Computed values

Q: What does HSE06 hybrid DFT give for a K substitutional on Ba (K_Ba) in monoclinic Ba3In2P4 (space group C2/c) (8f lattice site located at 0.12, 0.37, 0.54)?
A: The transition level above valence band (0/-1) is 0.02 eV and the transition level below conduction band (0/-1) is 1.80 eV.